r2SCAN run on LaSc2Zn (space group P4/mmm, #123) finished: minimum scandium–zinc bond distance d_min = 2.91 Å, shortest La–La distance = 3.44 Å
r2SCAN run on CaScIn4O8 (space group R3m) finished: 2p-projected electron count per O site in the occupied bands = 5.0, occupied O 2p band center relative to the Fermi level = -5.26 eV
r2SCAN+rVV10 run on Cmcm Hf3AlN(001)/P63mc ZnS(10-10) [4H polytype] interface finished: shortest nearest-neighbour distance across the interface = 2.12 Å, interface dipole potential = -0.43 eV
GW (G₀W₀@HSE06) run on ordered CuInTe1.5S0.5 (space group C2, #5) finished: theoretical electronic band gap = 0.98 eV
LDA run on Ag2CdGeS2Te2 (space group C2, #5) finished: volume per atom = 25.3 Å³/atom
r2SCAN run on InAl2CrS6 (space group C2/c, #15) finished: 3p-projected electron count per S site in the occupied bands = 4.7, DOS-weighted average of E − E_VBM over occupied S 3p states = -2.66 eV
r2SCAN run on FeIrAs6 (space group C2/m, #12) finished: ΔHf = -0.28 eV per atom
r2SCAN+U+rVV10 run on Ge2VF8 (space group P-1, #2) finished: volume per atom = 14.8 Å³/atom